At the r²SCAN with HSE06 band edges level, bismuth pyrotitanate (C2/m) shows a n type limit below conduction band of 1.56 eV.
According to r²SCAN+rVV10 with HSE06 band edges, Ba2InSbSe5 (Cmc21) (remark: By its imaginary polar vibration the perfect crystal would distort at 0 K, and these numbers are for the undistorted form) has a n type limit below conduction band of 0.36 eV.
At the r²SCAN with HSE06 band edges level, yttrium scandate (Ibca) (remark: only lower bounds) shows a n type limit below conduction band of -0.03 eV.